First-principles data

With r2SCAN+rVV10, we obtain for AgFeCrF7 [Cc, #9] a net magnetization of 0.0 μ_B/atom.

With HSE06 hybrid DFT, we obtain for cesium hexafluoroantimonate [F-43m, #216] a net magnetization of 0.0 μ_B/atom.

With r2SCAN meta-GGA, we obtain for Cs2BaCeO4 [I-4, #82] a net magnetization of 0.0 μ_B/atom.

Calculations on CsRu2P2 [I4/mmm] with r2SCAN meta-GGA yield a net magnetization of 0.0 μ_B/atom.